First-principles data

compound, space group, theory, conventional cell volume [Å³], number of formula units Z
tetraindium triselenide, Pnnm, r2SCAN+rVV10, 775.6, 4